[GGA-PBEsol] tetragonal Pb₂TiMoO₆ (I4/m): volume of the conventional unit cell (20 atoms) = 245.8 Å³, volume per atom = 12.29 Å³
[r2SCAN meta-GGA] tetragonal La₂NiCu₃Sb₄ (P-4m2): volume of the conventional unit cell = 214.9 Å³, number of atoms in the cell = 10, volume per atom = 21.49 Å³
[r2SCAN meta-GGA] monoclinic SrLa₄Pb₂GeBi (C2/m): volume of the conventional unit cell (Z = 4) = 1217 Å³
[r2SCAN meta-GGA] orthorhombic ZrPd₃Ge₂ (Pmc2₁): volume of the conventional unit cell = 197.6 Å³, number of atoms in the cell = 12, volume per atom = 16.47 Å³
[r2SCAN meta-GGA] tetragonal Y₂MgGe₂ (P4/mbm): volume of the conventional unit cell (10 atoms) = 223.8 Å³
[GGA-PBEsol] tetragonal ZrCo₃Al₂ (P4/mmm): volume of the conventional unit cell = 75.81 Å³, number of atoms in the cell = 6, volume per atom = 12.63 Å³
[SevenNet-0 (machine-learned potential)] CuAl2-type AgIn₂: volume of the conventional unit cell = 282.8 Å³, number of formula units Z = 4
[r2SCANh+SOC] tetragonal CuHg₂AlS₄ (I-42m): volume of the conventional unit cell (16 atoms) = 347.3 Å³
[PET-OMAD-S (machine-learned potential)] Ag3Al4 (R-3m): volume of the conventional unit cell (hexagonal axes) = 341.1 Å³, number of formula units Z = 3
[r2SCAN+rVV10] orthorhombic KTl₂CaCl₅ (Cmc2₁): volume of the conventional unit cell = 1112 Å³, number of atoms in the cell = 36, volume per atom = 30.89 Å³
[r2SCAN+rVV10] monoclinic AgAl₂Te₃Br (Cm): volume of the conventional unit cell = 448.3 Å³, number of atoms in the cell = 14
[GGA-PBEsol] B11 TiAg: volume of the conventional unit cell = 66.46 Å³, number of formula units Z = 2
[GGA-PBEsol] hexagonal Au₂B (P6₃/mmc): volume of the conventional unit cell = 84.51 Å³, number of atoms in the cell = 6, volume per atom = 14.09 Å³
[WC] rhombohedral potassium azide (R-3m): volume of the conventional unit cell (hexagonal axes, Z = 3) = 245.5 Å³
[DFT-LDA] hexagonal Hf₃N (P6₃22): volume of the conventional unit cell = 132.4 Å³, number of atoms in the cell = 8
[GGA-PBEsol] monoclinic Ag₄TiTe₃S (Cm): volume of the conventional unit cell = 469.7 Å³, number of formula units Z = 2